Crystal, Symmetry, Theory, net spin moment [μ_B/atom]
Rh1 Sb1 Te1, "P2₁3, no. 198", r²SCAN, 0.00